At the HSE06 level, Al on B's site in Al4B6O15 [R3] (site 9b at 0.2 0.14 0.66) shows a charge-state transition level (0/2-) referenced to the VBM of 6.13 eV and a charge-state transition level (0/2-) under the CBM of 1.63 eV.
According to HSE06, a mercury-on-sulfur antisite defect in magnesium mercury sulfide (Mg3HgS4) [Pmn2_1] (remark: further charges may be stable) has a charge-state transition level (2+/0) referenced to the VBM of 2.05 eV, a charge-state transition level (2+/0) under the CBM of 1.17 eV, a charge-state transition level (0/2-) referenced to the VBM of 3.18 eV and a charge-state transition level (0/2-) under the CBM of 0.04 eV.
At the HSE06 level, Ba on K's site in KAsF6 [R-3m] shows a charge-state transition level (+/-) referenced to the VBM of 6.30 eV and a charge-state transition level (+/-) under the CBM of 1.66 eV.
At the r²SCAN+rVV10 with HSE06 band edges level, N on S's site in Sr6SeS5 [C2/m] (site 4h at 0 0.17 0.5) shows a charge-state transition level (0/-) referenced to the VBM of 1.70 eV and a charge-state transition level (0/-) under the CBM of 1.65 eV.
According to HSE06, Nb on Al's site in amorphous Zr2Al2O7 (mean over sites) (remark: this method failed its lab check; a learned potential made the glass) has a charge-state transition level (+/-) referenced to the VBM of 4.31 eV and a charge-state transition level (+/-) under the CBM of 0.96 eV.
At the r²SCAN+rVV10 with HSE06 band edges level, a tin vacancy in platinum tin sulfide (Pt2SnS6) [C2/m] (remark: further charges may be stable) shows a charge-state transition level (+/0) referenced to the VBM of 0.36 eV, a charge-state transition level (+/0) under the CBM of 1.56 eV, a charge-state transition level (0/2-) referenced to the VBM of 1.38 eV and a charge-state transition level (0/2-) under the CBM of 0.55 eV.
At the r²SCAN with HSE06 band edges level, H on O's site in alpha-Al2O3 [R-3c] (remark: further charges may be stable) shows a charge-state transition level (+/0) referenced to the VBM of 7.04 eV, a charge-state transition level (+/0) under the CBM of 1.05 eV, a charge-state transition level (0/-) referenced to the VBM of 7.16 eV and a charge-state transition level (0/-) under the CBM of 0.93 eV.
At the r2SCAN level, the silicon–vacancy complex (Si_{Zr}–V_{Zr}) in monoclinic ZrO2 [P2_1/c] (remark: the host may rearrange around Si_Zr–v_Zr(0); Si_Zr–v_Zr(-4) may not be converged) shows a charge-state transition level (0/4-) referenced to the VBM of 0.93 eV.
At the r²SCAN+rVV10 with HSE06 band edges level, substitutional chlorine on the oxygen site in O1-NiO2 shows a charge-state transition level (+/0) referenced to the VBM of 1.67 eV, a charge-state transition level (+/0) under the CBM of 0.81 eV, a charge-state transition level (0/-) referenced to the VBM of 2.09 eV and a charge-state transition level (0/-) under the CBM of 0.39 eV.
According to r²SCAN with HSE06 band edges, interstitial Li in ε-Bi2O3 [Pccn] has a charge-state transition level (+/0) referenced to the VBM of 3.26 eV and a charge-state transition level (+/0) under the CBM of 0.01 eV.
According to r²SCAN with HSE06 band edges, a cesium vacancy in CsOH [Pnma] (remark: further charges may be stable) has a charge-state transition level (0/-) referenced to the VBM of 1.54 eV and a charge-state transition level (0/-) under the CBM of 3.89 eV.
According to HSE06, a native terbium interstitial in potassium terbium sulfide (KTbS2) [R-3m] (remark: 4f levels left out) has a charge-state transition level (+/0) referenced to the VBM of 3.00 eV and a charge-state transition level (+/0) under the CBM of 0.20 eV.